Computed values

Task: estimate the PBEsol on HSE06 bands with spin–orbit coupling result for positive charge carriers (holes) in 1T-ZrS2.
Answer: conductivity effective mass along a at 300 K 3.0 mₑ and c-axis conductivity mass at 300 K 0.33 mₑ